formula, space group, system, method, remark, result
La5P4O, I4, -, r2SCAN+rVV10, -, modulus of rigidity 44.3 GPa; tensile modulus 110 GPa; transverse contraction ratio 0.24; ρ_calc 5.37 g cm⁻³; bulk modulus −V(∂P/∂V) 69.4 GPa; universal anisotropy 0.65
K6Na3GaP4, P6_3/mmc, -, r2SCAN+rVV10, -, nearest-neighbour Ga–P distance 2.32 Å; nearest-neighbour Na–P distance 3.06 Å; nearest-neighbour K–Na distance 3.23 Å
quadruple perovskite GdCu3Mn4O12, -, -, r2SCAN+U, -, L* (CIELAB colour) 55; a* coordinate in CIELAB color space 3; yellowness (b*) -9; C* value in CIELAB color space 9
Fe2RhPt, I4/mmm, -, r2SCAN meta-GGA, -, calculated E_gap with SO coupling 0.00 eV
Ba3SrMo4O16, P-4, temperature: 300, r2SCAN+U, -, r²SCAN+U Boltzmann transport lattice thermal conductivity κ_lat along [001] at 300 K 1.71 W/m-K
CuVAl, I4mm, -, TM, doubtful: it includes the strain energy of another functional's geometry, formation enthalpy -0.15 eV atom⁻¹
Sr8PtN4, R-3m, -, r2SCAN+rVV10, -, Drude plasma energy ħΩ_p 0.97 eV; rms Fermi velocity ⟨v_F²⟩^(1/2) 2.89 ×10⁵ m/s; product of resistivity and mean free path 153 ×10⁻¹⁶ Ω m²; minimum plasma energy ħω_p 0.69 eV; max. plasma freq. 1.08 eV; ρ × λ (best axis) 123 ×10⁻¹⁶ Ω m²
B2 LaMg, -, "(111) face, La termination above Mg and, on the other side, Mg termination above La", r2SCAN meta-GGA, -, average surface energy 1.00 J m-2; mean surface stress (f_xx + f_yy)/2 (tension positive) 0.4 N/m
CaGa2S4, P2_1/c, -, r2SCAN + spin-orbit coupling, -, valence-band spin splitting 0.00 meV; coefficient α of the SOC-induced valence-band spin splitting 0.00 eV Å; CB spin splitting 0.00 meV; k-linear conduction-band spin-splitting coefficient 0.00 eV Å
Zn2CoO4, P4_122, -, r2SCAN+U, -, "calculated V(∂E_g^dir/∂V) 4.05 eV; volume dependence of the magnetic moment, ∂ln m/∂ln V 1.44; bulk modulus −V(∂P/∂V) 185 GPa"
Pt2BP7F24, R3m, (11-20) face, r2SCAN+rVV10, -, surface ionisation energy 6.99 eV
Zn2AsI, Pna21, -, r2SCAN+rVV10, -, V/N 26.8 Å³ per atom
film of monoclinic Zn2V2O7(021) on orthorhombic GeSe(001), -, -, r2SCAN+rVV10 with HSE06 band edges, -, ΔE_v (Zn2V2O7 relative to GeSe) -3.19 eV; ΔE_c (Zn2V2O7 relative to GeSe) -1.07 eV
Ni3PtAl4, P4/mmm, -, r2SCAN meta-GGA, -, average Bader volume per Ni atom 17.8 Å³; average Bader volume per Pt atom 23.0 Å³; average Bader volume per Al atom 5.7 Å³
Sr2RhTeO6, C2/m, -, r2SCAN meta-GGA, -, electron band mass 20.00 m_0
BaIr3Sn2, P6/mmm, -, r2SCAN meta-GGA, -, 450 nm reflectance 43 %; 550 nm reflectance 60 %; 633 nm reflectance 62 %; 650 nm reflectance 60 %
Ba2Te3, P-1, -, r2SCAN+rVV10 shifted to the HSE06 gap, -, "static index of refraction (electronic only) 2.87; ion-clamped dielectric constant 8.24; optical birefringence (λ → ∞) 1.342; optical anisotropy Δn (589 nm) 4.498; E_onset (direct absorption, α = 1/μm) 1.76 eV"
SrPd4Sn6, I-42m, -, r2SCAN meta-GGA, -, L* (CIELAB colour) 82; a* coordinate in CIELAB color space 0.00; yellowness (b*) 1; C* value in CIELAB color space 1
1T-TiSe2, P-3m1, -, optB88-vdW, -, magnetization M 0.00 μB/atom
Ag2AuF, R3m, -, r2SCAN meta-GGA, -, K_0 112 GPa
CdMgSe (Cd fraction 0.886), F-43m, random alloy, r2SCAN+rVV10, -, mixing energy 0.9 meV atom⁻¹; symmetric Margules parameter W 0.018 eV per shared site; ρ_calc 5.36 g cm⁻³; departure of the cell volume from Vegard's law (positive if larger) 0.0 %
Sc2S3, R-3, -, r2SCAN meta-GGA, -, K_0 67 GPa
Pm-3m TmAu(111) on P63/mmc BaAgSb(0001), -, -, r2SCAN+rVV10, -, shortest interfacial contact distance 3.13 Å; dipole-induced potential shift at the interface 1.45 eV
Ba2Cu3Al, Cm, -, PET-MAD-S 1.6 (machine-learned potential), -, lowest optical phonon frequency at Γ (imaginary shown as negative) 52.49 cm^-1
HfAu4Zn, C2/m, "(20-1) face, a half-occupied layer of Au2Zn termination above Au", r2SCAN meta-GGA, -, outward relaxation of surface Zn atoms relative to the slab center -0.43 Å; outward relaxation of surface Au atoms relative to the slab center -0.18 Å
β-Ga2O3(010) contacted by PtZn, -, -, r2SCAN meta-GGA, -, specific interfacial energy 1.83 J m-2
RbEu(SO4)2, C2/c, calculated at 300 K, r2SCAN meta-GGA, -, cubic force at classical thermal amplitudes (% of harmonic) 13; four-phonon percentage of the total scattering rate of heat-carrying phonons 13; coherence contribution to lattice thermal conductivity in percent 18
Fr2ZrW3O12, C2, point defect Pm_Zr, r2SCAN with HSE06 band edges, -, non-4f unpaired-electron count for net charge +2 1; non-4f unpaired-electron count for net charge +1 0.00; non-4f unpaired-electron count for net charge -1 0.00
Hf3Ni3Sb4, I-43d, -, r2SCAN shifted to the HSE06 gap, -, "static index of refraction (electronic only) 5.13; ion-clamped dielectric constant 26.4; optical constant n at 589 nm 5.40; E_onset (direct absorption, α = 1/μm) 1.03 eV; calculated onset–gap separation (E_onset − E_gap) 0.25 eV; E_onset (direct absorption, α = 10/μm) 1.26 eV"
WSi, P2_13, -, r2SCAN meta-GGA, -, V/N 14.3 Å³ per atom
Sc3RhInGa2Ge2, Amm2, -, r2SCAN meta-GGA, -, average Bader volume per Sc atom 11.9 Å³; average Bader volume per Rh atom 21.9 Å³; average Bader volume per In atom 20.7 Å³; average Bader volume per Ga atom 16.7 Å³; average Bader volume per Ge atom 25.5 Å³
SrCaAl2Si2, P-3m1, -, r2SCAN meta-GGA, -, L* (CIELAB colour) 67; a* coordinate in CIELAB color space -6; yellowness (b*) -8; C* value in CIELAB color space 10